First-principles data

- KC (Immm): BEEF-vdW cell volume V 219.6 Å³, number of atoms in the cell 8, volume per atom 27.45 Å³
- Mn(H$_{2}$PO$_{4}$)$_{2}$ (C2/c): r2SCAN+U+rVV10 unit cell volume 567.0 Å³, number of formula units Z 4
- SnW3S4Se4 (P-6m2): rVV10 unit-cell volume (12 atoms) 253.2 Å³
- TlRh2O4 (Fd-3m): DFT (r2SCAN) volume of the conventional unit cell 734.2 Å³, number of formula units Z 8, volume per atom 13.11 Å³
- Cr$_{2}$CP$_{2}$ (R$\bar{3}$m): HSE06+D3(BJ) unit cell volume (hexagonal axes, Z = 3) 152.7 Å³
- Ag$_{2}$Pd$_{3}$ (Fmmm): SevenNet-0 (machine-learned potential) unit cell volume 328.1 Å³, number of atoms in the cell 20
- Cu$_{3}$O$_{2}$(BO$_{3}$) (P2$_{1}$/c): r2SCAN+U unit cell volume 360.0 Å³, number of formula units Z 4
- K2MoCl4Br2 (C2/m): hybrid DFT (HSE06) unit-cell volume (Z = 2) 543.1 Å³
- SrIrGe$_{2}$ (R$\bar{3}$m): DFT-LDA volume of the unit cell (hexagonal axes) 241.7 Å³, number of atoms in the cell 12
- SnSiO$_{4}$ (P2): DFT (PBE) volume of the unit cell 285.5 Å³, number of formula units Z 3
- Ba3Si2Ge2 (Immm): PET-MAD-S 1.6 (machine-learned potential) unit cell volume (14 atoms) 412.1 Å³, volume per atom 29.43 Å³
- Ba3RhNbO7 (I4mm): DFT (PBEsol) conventional cell volume (24 atoms) 352.1 Å³, volume per atom 14.67 Å³